Q: What does DFT (LDA) give for Pt2CuB (P-3m1)?
A: The unit-cell volume (4 atoms) is 50.41 Å³.

Task: estimate the DFT-r2SCAN result for KLaO₃Pd (Immm, no. 71).
Answer: unit-cell volume (24 atoms) 397.0 Å³